Calculated properties

r²SCAN gives LaCuHfS4 in Imma a V/N of 23.5 A^3/atom.
r²SCAN+rVV10 predicts that As2P in C2/m has a V/N of 25.7 A^3/atom.
r²SCAN gives LiCd₄As₃ in R-3m, no. 166 a V/N of 23.4 A^3/atom.
r²SCAN+rVV10 gives K₆PtSb₂ in R-3m, no. 166 a V/N of 35.3 A^3/atom.
r²SCAN+rVV10 predicts that As2Se2S in P-1 has a V/N of 26.5 A^3/atom.
r²SCAN gives LaScNi₂ in R-3m, no. 166 a V/N of 20.1 A^3/atom.
r²SCAN+rVV10 gives Hg₃CdTe₄ in Pmn2₁, no. 31 a V/N of 34.8 A^3/atom.
r²SCAN gives Ca₃Sn₂ in P4/mbm, no. 127 a V/N of 31.5 A^3/atom.
r²SCAN+rVV10 gives HfTiAlB₆ in P-6m2, no. 187 a V/N of 8.9 A^3/atom.
r²SCAN+rVV10 predicts that Tl₂PdBrCl₃ in Amm2, no. 38 has a V/N of 30.4 A^3/atom.
HSE06 predicts that MgZrRhAl in F-43m, no. 216 has a V/N of 16.5 A^3/atom.
r²SCAN predicts that HfTi₂C in Cmmm, no. 65 has a V/N of 15.6 A^3/atom.